First-principles data

| Crystal | Symmetry | Method | Remark | Result |
|---|---|---|---|---|
| W3Se4 | P63/m | GFN1-xTB (tight binding) | doubtful: it relaxed to a cell whose proportions differ from the given one's by over 8% | unit cell volume (14 atoms) 300.4 Å³ |
| Mg2SnZnO4 | I4mm, No. 107 | PBEsol | - | unit cell volume 186.4 Å³; number of formula units Z 2 |
| RaGe2O5 | P-1, No. 2 | HSE06 | - | unit cell volume 226.9 Å³; number of atoms in the cell 16 |
| Y12AlSn3 | P4/mmm | SevenNet-0 (machine-learned potential) | - | unit cell volume 454.0 Å³; number of formula units Z 1 |
| K3NiO4 | I-42m, No. 121 | r2SCAN | - | unit cell volume (Z = 2) 295.2 Å³; volume per atom 18.45 Å³ |
| Mg3ZrPd4 | P4/mmm, No. 123 | r2SCAN | - | unit cell volume 131.5 Å³; number of atoms in the cell 8 |
| Sr2B2O5 | P21/c | r2SCAN | - | unit cell volume 491.8 Å³; number of formula units Z 4; volume per atom 13.66 Å³ |
| MnWO4 | P2/c | HSEsol | - | unit cell volume (Z = 2) 135.1 Å³ |
| GeSi15C16 | Pm | HSE06+D3 | - | unit cell volume 324.8 Å³; number of formula units Z 1; volume per atom 10.15 Å³ |
| As2S5 | Fdd2 | r2SCAN+rVV10 | - | unit cell volume (56 atoms) 1542 Å³; volume per atom 27.53 Å³ |
| Hf2Fe2Be15 | R-3m | r2SCAN | - | unit cell volume (hexagonal axes, Z = 3) 546.1 Å³; volume per atom 9.580 Å³ |
| SP2O6F2 | P-3, No. 147 | r2SCAN+D3(BJ) | - | unit cell volume (Z = 1) 133.5 Å³ |
| C6H6O7 | P212121 | rVV10 | - | unit cell volume (Z = 4) 707.9 Å³; volume per atom 9.314 Å³ |
| Fe2Co2Pt | R3m, No. 160 | MACE-MPA-0 (machine-learned potential) | - | unit cell volume (hexagonal axes) 191.0 Å³; number of atoms in the cell 15 |
| Al6WO12 | R32, No. 155 | HSE06 | - | unit cell volume (hexagonal axes) 1009 Å³; number of atoms in the cell 114; volume per atom 8.850 Å³ |
| LiNiAl2 | Fm-3m, No. 225 | HSE06 | - | unit cell volume (16 atoms) 199.2 Å³; volume per atom 12.45 Å³ |